First-principles data

According to r2SCAN meta-GGA, monoclinic SrRuSn2 (space group P21/m) has a distance to the convex hull of 50 meV/atom, a cohesive energy per atom of 4.07 eV atom⁻¹, a total density of states (TDOS) at EF of 0.49 per eV per atom, an unrenormalized Sommerfeld coefficient γ0 of 4.64 mJ/(mol K²), a crystal density of 6.81 g cm⁻³ and a formation energy with SOC of -0.414 eV atom⁻¹. At the r2SCAN meta-GGA level, tetragonal YZr2Rh2 (space group I4/mmm) shows a distance to the convex hull of 92 meV/atom, a cohesive energy per atom of 5.93 eV atom⁻¹, a total density of states (TDOS) at EF of 0.69 per eV per atom, an unrenormalized Sommerfeld coefficient γ0 of 8.15 mJ/(mol K²) and a crystal density of 7.25 g cm⁻³. At the r2SCAN meta-GGA level, Y2Ir4SnGe3 (space group P-4m2) shows a distance to the convex hull of 80 meV/atom, a cohesive energy per atom of 5.93 eV atom⁻¹, a total density of states (TDOS) at EF of 0.45 per eV per atom, an unrenormalized Sommerfeld coefficient γ0 of 10.5 mJ/(mol K²), a crystal density of 11.55 g cm⁻³ and a formation energy with SOC of -0.751 eV atom⁻¹. According to r2SCAN meta-GGA, TiMoC2 (space group R-3m) has a distance to the convex hull of 109 meV/atom, a cohesive energy per atom of 6.91 eV atom⁻¹, a total density of states (TDOS) at EF of 0.31 per eV per atom, an unrenormalized Sommerfeld coefficient γ0 of 2.96 mJ/(mol K²) and a crystal density of 6.85 g cm⁻³. According to r2SCAN meta-GGA, BaRh (space group Cmcm) has a distance to the convex hull of 6 meV/atom, a cohesive energy per atom of 3.96 eV atom⁻¹, a total density of states (TDOS) at EF of 0.62 per eV per atom, an unrenormalized Sommerfeld coefficient γ0 of 2.92 mJ/(mol K²) and a crystal density of 6.55 g cm⁻³. At the r2SCAN meta-GGA level, LaY3B24 (space group Cmmm) shows a distance to the convex hull of 11 meV/atom, a cohesive energy per atom of 6.39 eV atom⁻¹, a total density of states (TDOS) at EF of 0.10 per eV per atom, an unrenormalized Sommerfeld coefficient γ0 of 7.0 mJ/(mol K²) and a crystal density of 3.99 g cm⁻³. According to r2SCAN meta-GGA, rhombohedral Ag3SnSe3 (space group R-3) has a distance to the convex hull of 75 meV/atom, a cohesive energy per atom of 2.96 eV atom⁻¹, a total density of states (TDOS) at EF of 0.31 per eV per atom, an unrenormalized Sommerfeld coefficient γ0 of 5.18 mJ/(mol K²), a crystal density of 6.78 g cm⁻³ and a formation energy with SOC of -0.179 eV atom⁻¹. At the r2SCAN meta-GGA level, tetragonal Ca4MgPd5 (space group P4/mmm) shows a distance to the convex hull of 36 meV/atom, a cohesive energy per atom of 3.70 eV atom⁻¹, a total density of states (TDOS) at EF of 0.34 per eV per atom, an unrenormalized Sommerfeld coefficient γ0 of 8.0 mJ/(mol K²) and a crystal density of 5.85 g cm⁻³.